First-principles data

AlB<sub>8</sub>Nb<sub>2</sub>Ta (space group P6/mmm, hexagonal) by DFT-r2SCAN → absolute value of eQV_zz/h at the niobium nucleus 30.8 MHz, highest zero-field quadrupole resonance frequency of the Nb nuclei 5.14 MHz, principal EFG component V<sub>zz</sub> at the Al site 0.78 ×10²¹ V/m², EFG asymmetry (Al) 0.00, absolute value of eQV_zz/h at the aluminum nucleus 2.78 MHz, highest zero-field quadrupole resonance frequency of the Al nuclei 0.833 MHz
Cu<sub>2</sub>SeSnTe<sub>3</sub>Zn (space group Cm, monoclinic) by r²SCAN+rVV10 → absolute value of eQV_zz/h at the zinc nucleus 1.99 MHz, highest zero-field quadrupole resonance frequency of the Zn nuclei 0.589 MHz, principal EFG component V<sub>zz</sub> at the Sn site 2.60 ×10²¹ V/m², EFG asymmetry (Sn) 0.65, principal EFG component V<sub>zz</sub> at the Se site 22.6 ×10²¹ V/m², EFG asymmetry (Se) 0.39
Ti5As2S (space group Pbam) by DFT-r2SCAN → absolute value of eQV_zz/h at the sulfur nucleus 3.62 MHz, highest zero-field quadrupole resonance frequency of the S nuclei 1.85 MHz
BiGaO<sub>6</sub>Pt (space group P-31c, trigonal) by DFT-r2SCAN → absolute value of eQV_zz/h at the gallium nucleus 6.35 MHz, highest zero-field quadrupole resonance frequency of the Ga nuclei 3.18 MHz, principal EFG component V<sub>zz</sub> at the O site -14.0 ×10²¹ V/m², EFG asymmetry (O) 0.70, absolute value of eQV_zz/h at the oxygen nucleus 8.65 MHz, highest zero-field quadrupole resonance frequency of the O nuclei 2.41 MHz